Calculated properties

Within HSE06 + SOC, Ca8SrSb6 (R-3, #148) is found to have an a-axis Seebeck coefficient αa (undoped, T = 900 K) of -234 μV K⁻¹ and an intrinsic c-axis thermopower at 900 K of 424 μV K⁻¹.

A neutral zirconium vacancy defect (Vac_Zr) in ZrYSe3 (P-1, #2) (30-atom cell, from the pure elements) was studied in PET-MAD-S 1.6 (machine-learned potential), where its defect formation energy equals 1.9 eV.